DFT results

Task: estimate the r²SCAN+U and HSE06 result for Ti2ScO5 in Cc, monoclinic.
Answer: elastic constant (C46) 3.0 GPa